DFT results

r2SCAN+rVV10 shifted to the HSE06 gap gives S [P3121, trigonal] a lowest photon energy with direct absorption coefficient α_dir ≥ 1 μm⁻¹ of 3.28 eV, a calculated blueshift of the absorption onset from the bandgap of 0.34 eV, a direct contribution to the absorption coefficient at 589 nm of 0.00 per μm and an ideal PCE at 0.5 μm absorber thickness (direct transitions only) of 2.1 %. r2SCAN+U+rVV10 shifted to the HSE06 gap gives Cl8 Hg2 Ni1 Tl2 [P-1, triclinic] a lowest photon energy with direct absorption coefficient α_dir ≥ 1 μm⁻¹ of 3.76 eV, a calculated blueshift of the absorption onset from the bandgap of 0.54 eV, a lowest photon energy with direct absorption coefficient α_dir ≥ 10 μm⁻¹ of 4.37 eV, a direct contribution to the absorption coefficient at 589 nm of 0.00 per μm and an ideal PCE at 0.5 μm absorber thickness (direct transitions only) of 0.7 %.